Calculated properties

Formula	Space group	Theory	r2SCAN electron mean free path at room temperature [nm]
In3GeTe4	R-3m, no. 166	phonons alone in r2SCAN, at 300 K	2.4